Simulation summary

DFT (r2SCAN) run on Sc2HfRu3Ge3 in Amm2, #38 finished: electronic density of states at the Fermi level N(E_F) = 0.37 per eV per atom
hybrid DFT (HSE06) run on Ba3Ca4Sn4 in Immm finished: calculated energy gap = 0.38 eV
r2SCAN+U run on Ba2NiMnClF7 in P21/m, #11 finished: mean-field ordering temperature = 131 K, Weiss constant θ = -93 K
r2SCAN+rVV10 run on KNaIn2Br4 in P2/m finished: calculated energy gap = 2.48 eV
hybrid DFT (HSE06) run on Ca2YAu3 (010) surface in Cmmm, #65, thickness t = 7.6 Å finished: average DOS within approximately ±0.2 eV of the Fermi level = 0.562 states/eV per atom
r2SCAN+rVV10 run on WTeS on MoS2 finished: interlayer binding energy = 17.79 meV Å⁻², interlayer distance = 3.377 Å, dipole-induced potential step at the interface = -0.002 eV
PET-OMat-S+D3(BJ) (machine-learned potential) run on ScTaO4 in C2/c, #15 finished: softest optical mode frequency at q = 0 (negative if unstable) = 103.0 cm^-1
B1WC run on Li2SrPbBi2 in P-3m1, #164 finished: calculated direct band gap = 0.788 eV, median of the optical transition energies = 2.099 eV
DFT (r2SCAN) run on La3Zn8Al3 in Immm, #71 finished: plasma frequency = 3.35 eV, rms Fermi velocity ⟨v_F²⟩^(1/2) = 3.95 ×10⁵ m/s, ρλ = 19.0 ×10⁻¹⁶ Ω m², minimum unscreened plasma frequency = 2.75 eV, Drude plasma energy (maximum over directions) = 3.81 eV, figure of merit ρλ along the optimal transport axis = 14.7 ×10⁻¹⁶ Ω m²
r2SCAN+rVV10 run on TiN(100) [Fm-3m]/Sr2TiO4(001) [I4/mmm] interface (remark: this method failed a lab check: work of separation) finished: interface separation energy = 0.887 J/m2
DFT (r2SCAN) run on Pr3IrO7 in Cmcm (remark: has imaginary modes; may be too low, without LO-TO splitting) finished: highest phonon frequency ω_max = 668 cm^-1
DFT (PBEsol) run on TiPtPd2 in P4/mmm, #123, using the HfPtPd2 cell parameters finished: resistivity ρ at 300 K = 15.1 μΩ cm
HSE06 + SOC run on BiInS in C2/m, #12, holes in the valence band finished: S (900 K, doping 1e+18 cm⁻³) = 28 uV/K, S (900 K, doping 1e+19 cm⁻³) = 288 uV/K, S (900 K, doping 1e+20 cm⁻³) = 213 uV/K, S (900 K, doping 1e+21 cm⁻³) = 47 uV/K
r2SCAN+rVV10 with HSE06 band edges run on GaPoBr in P21/c, interstitial H, in the growth that favours it most finished: formation energy at the VBM for charge state +1 = 0.72 eV, formation energy at the VBM for charge state 0 = 2.16 eV, formation energy at the VBM for charge state -1 = 2.97 eV
DFT (r2SCAN) run on Pd12AuBi3 in P4/mmm, #123 finished: density of states at the Fermi level with spin-orbit coupling = 0.30 per eV per atom
PET-OMat-S (machine-learned potential) run on antiperovskite Ti3InN, under biaxial strain of -1% in the (001) plane finished: strain energy = 1.472 meV/atom, average in-plane stress (tensile positive) = -1.569 GPa
hybrid DFT (HSE06) run on Cs3AgF6 in I4/mmm, #139 finished: calculated energy gap = 2.06 eV
DFT (r2SCAN) run on LiCu2Se2 in P-421m, #113 finished: ΔH_f = -0.56 eV per atom
DFT (r2SCAN) run on trirutile ZnTa2O6 (remark: without LO-TO splitting) finished: highest optical phonon frequency at Γ = 890 cm^-1
hybrid DFT (HSE06) run on NaHAt in P-1, #2 finished: calculated E_g^dir = 4.13 eV, calculated E_g (with SOC) = 3.32 eV, calculated SOC-corrected minimum direct gap = 3.32 eV
DFT (r2SCAN) run on Fe7Ge in I4/mmm, #139 finished: Im ε_inter at ħω = 0.5 eV = 91, Im ε_inter at ħω = 0.75 eV = 46, Im ε_inter at ħω = 1 eV = 34, Im ε_inter at ħω = 1.25 eV = 32, Im ε_inter at ħω = 1.5 eV = 28, Im ε_inter at ħω = 2 eV = 19
DFT (r2SCAN) run on BaBON in P21/c, #14 finished: average electron effective mass = 0.87 mₑ
hybrid DFT (HSE06) run on SrGeN2 in Pbca finished: calculated energy gap = 3.87 eV
hybrid DFT (HSE06) run on pyrite-type CdS2, H interstitial finished: transition level ε(+/-) measured from the VBM = 0.57 eV, transition level ε(+/-) measured down from the CBM = 1.63 eV